Simulation summary

Task: estimate the r2SCAN result for Ga3NP2 (space group Imm2).
Answer: volumetric mass density 4.667 g/cm³, mean nearest-neighbour distance 2.103 Å, unit-cell parameter a 3.634 Å, b 10.95 Å, c 5.098 Å and first-shell ⟨d⟩ at the Ga site 2.026 Å

Q: What does r2SCAN+rVV10 give for non-crystalline Se61S31Ge8 (remark: a learned potential made the glass)?
A: The specific mass is 3.59 g/cm³.

Task: estimate the r2SCAN result for a-Fe69B31 (remark: a learned potential made the glass).
Answer: gravimetric density 7.117 g/cm³, average coordination number 11.84, avg. bond length 2.399 Å and ΔE_form -0.022 eV atom⁻¹

Task: estimate the r2SCAN+rVV10 result for Sb4Te2S (space group R-3m).
Answer: volumetric mass density 6.04 g/cm³, formation energy ΔE_cp relative to the most competing phases 15 meV per atom, energy of cohesion 2.88 eV atom⁻¹ and N(E_F) 0.01 per eV per atom